DFT results

With r²SCAN, we obtain for zinc blende BSb a magnetic moment of 0.00 μB/formula unit.
With SCAN+rVV10, we obtain for Fe<sub>14</sub>CoPt in I4/mmm (remark: another spin order may be lower) a magnetic moment of 38.95 μB/formula unit.
Calculations on L10 FeNi in P4/mmm with GGA-PBEsol yield a magnetic moment of 3.20 μB/formula unit.
With r2SCAN+U, we obtain for CsBaFe<sub>3</sub>F<sub>12</sub> in C2/c a magnetic moment of 0.00 μB/formula unit.
Calculations on Pb<sub>3</sub>CoSn<sub>12</sub>Te<sub>16</sub> in R3m with r2SCAN+rVV10 yield a magnetic moment of 0.00 μB/formula unit.
Calculations on Li<sub>3</sub>Sb(BO<sub>3</sub>)<sub>2</sub> in P2<sub>1</sub>/c with r²SCAN yield a magnetic moment of 0.00 μB/formula unit.
With r²SCAN, we obtain for Co<sub>2</sub>Ir in P6/mmm a magnetic moment of 4.68 μB/formula unit.
Calculations on Heusler Ni<sub>2</sub>VGa with optB88-vdW yield a magnetic moment of 0.00 μB/formula unit.
With r²SCAN, we obtain for Y<sub>4</sub>GaGe<sub>3</sub> in Pmm2 a magnetic moment of 0.00 μB/formula unit.
Calculations on Ti5TaFe6 in Immm with GGA-PBEsol yield a magnetic moment of 0.28 μB/formula unit.
With PBE+U, we obtain for KNa<sub>7</sub>Mn<sub>2</sub>O<sub>6</sub> in C2/m a magnetic moment of 0.00 μB/formula unit.
With rev-vdW-DF2, we obtain for rhombohedral CuI in R-3m a magnetic moment of 0.00 μB/formula unit.
With r2SCAN+rVV10, we obtain for NiBBi in P2<sub>1</sub>/m a magnetic moment of 0.00 μB/formula unit.
With r²SCAN, we obtain for Ta9Ir8AuIn2Sn7 in I-4m2 a magnetic moment of 0.00 μB/formula unit.
With r²SCAN, we obtain for Y<sub>4</sub>SnGeN in Cmcm a magnetic moment of 0.47 μB/formula unit.
With PBE+U, we obtain for Mn<sub>3</sub>NiGe<sub>2</sub>O<sub>8</sub> in Imma (remark: another spin order may be lower) a magnetic moment of 3.00 μB/formula unit.